Calculations on the V_Bi defect in monoclinic Ba2Bi2O5 (P2_1/c) with r2SCAN with HSE06 band edges yield a zero-phonon transition energy for electron capture by the q = -2 defect of 1.41 eV, a relaxation energy for electron capture in charge state -2 of 0.78 eV, an average phonon energy for electron capture in charge state -2 of 29 meV, a classical NMP barrier (e⁻ capture, initial charge state -2) of 0.13 eV, a photoluminescence peak energy for radiative recombination of a conduction-band electron with the defect in charge state -2 of 0.63 eV and a luminescence band width at 300 K for capture of an electron by the defect with charge -2 of 0.50 eV.